DFT results

thallium pertechnetate (#88) by r2SCAN => total magnetic moment per atom 0.0 μ_B/atom
rubidium potassium iron fluoride (RbKFe2F6) (#97) by r²SCAN+U => total magnetic moment per atom 0.0 μ_B/atom
NaHg (I213) by r2SCAN => total magnetic moment per atom 0.0 μ_B/atom
Ag2 Br2 I1 Li1 (#119) by r²SCAN+rVV10 => total magnetic moment per atom 0.0 μ_B/atom